derived from the RPA on the volume (on r2SCAN's orbitals) gives YAl₂Si₂ (yttrium aluminum silicide) in P3̄m1, no. 164 a ρ_RPA of 3.30 g/cm^3.